Simulation summary

With r2SCAN, we obtain for SrCeN2 [R-3m] an average on-site force constant of Sr of 104 N/m, an average on-site force constant of Ce of 219 N/m and an average on-site force constant of N of 90 N/m. With r2SCAN, we obtain for Mg2GeO4 [Imma] an average on-site force constant of Mg of 210 N/m, an average on-site force constant of Ge of 422 N/m and an average on-site force constant of O of 245 N/m. With r2SCAN+U, we obtain for ScV2O6 [Cm] an average on-site force constant of Sc of 184 N/m, an average on-site force constant of V of 615 N/m and an average on-site force constant of O of 241 N/m. With r2SCAN, we obtain for BaNd2Sc2O7 [P42/mnm] an average on-site force constant of Ba of 101 N/m, an average on-site force constant of Nd of 214 N/m, an average on-site force constant of Sc of 282 N/m and an average on-site force constant of O of 153 N/m.